First-principles data

## O6 Pd1 Sr2 Zr1 in Fm-3m
HSE results
unit cell volume: 514.3 Å³
number of atoms in the cell: 40

## Pt3 Rh3 Zn2 in Pmmm
r²SCAN results
unit cell volume (Z = 1): 113.8 Å³

## Au4AlO2 in R-3m
r²SCAN results
unit cell volume (hexagonal axes, Z = 3): 290.6 Å³

## Au3 Ca2 Pd2 in C2/m
SevenNet-l3i5 (machine-learned potential) results
unit cell volume: 293.3 Å³
number of atoms in the cell: 14
volume per atom: 20.95 Å³

## Fe7 Si1 in Pm-3
r²SCAN results
unit cell volume: 94.40 Å³
number of atoms in the cell: 8

## Ge1 O4 Ra2 in I4/mmm
HSE results
unit cell volume (14 atoms): 221.8 Å³

## Ca1 H3 Li1 in P6_3/mmc
r2SCAN+rVV10 results
unit cell volume: 122.5 Å³
number of formula units Z: 2

## fcc Sb
LDA results
unit cell volume: 103.0 Å³
number of atoms in the cell: 4